DFT results

Within derived from AMSET without the carriers' screening of phonons (r²SCAN's bands fitted to HSE06's, with spin-orbit coupling), and from the phonons' Boltzmann equation (r²SCAN), orthorhombic LaOS (space group #64) is found to have an n-type zT_max at 900 K with κ_lat extrapolated from 300 K of 0.59.
orthorhombic Y₆CoCu₅ (space group #71) was studied in r2SCAN, where its E_form equals -0.19 eV/atom.
cubic LaPd₄Ag (space group #216) was studied in HSE06, where its bulk elastic modulus equals 117 GPa.
monoclinic DyMoO₄F (space group #14) was studied in r2SCAN (remark: 4f levels left out), where its energy above hull (E_hull) equals 0.0 meV/atom and its volumetric mass density equals 5.82 g/cm^3.
Within r2SCAN, tetragonal Pt₅Zn (space group #123) is found to have an electronic density of states near the Fermi level (within about 0.2 eV) of 1.169 states/eV per atom.
Within HSE06, rhombohedral K₂Zn(SeO₃)₂ (space group #166) is found to have a computed smallest direct gap of 6.00 eV and a computed fundamental gap including spin–orbit effects of 5.95 eV.
CoCr2Se4 (space group C2/m) (+3% biaxial strain in the (001) plane) was studied in LDA, where its electronic density of states near the Fermi level (within about 0.2 eV) equals 0.768 states/eV per atom, its spin polarization P close to the Fermi level equals 17.05 % and its maximum spin magnetic moment on a single atom equals 2.786 μ_B.
Within r2SCAN, trigonal Sc₂Pt₄GaAl (space group #164) is found to have a volume-normalised absorption cross-section of a small spherical particle in water over 400–700 nm of 16 μm²/μm³ and a volume-normalised absorption cross-section of a small spherical particle in water over 700–1350 nm of 6.8 μm²/μm³.